Computed values

Formula	Symmetry	Functional	Remark	Total spin moment [μB per formula unit]
MnIn₄ON₄	Cmc2₁, no. 36	r2SCAN+rVV10	-	0.00
TaNiCo4	F-43m	LDA	another spin order may be lower	3.73
Ru5Co7	P3m1	r2SCAN	another spin order may be lower	12.25
Na2BiSbSe4	P21/c	r2SCAN	-	0.00
W₄Al₃B₄	Immm, no. 71	r2SCAN	-	0.00
NaFeAlH₆	P312, no. 149	r2SCAN+rVV10	-	0.00
cubic Ca2Sn	Fm-3m	PBE	-	0.00
GaF	P4/nmm, no. 129	r2SCAN+rVV10	-	0.00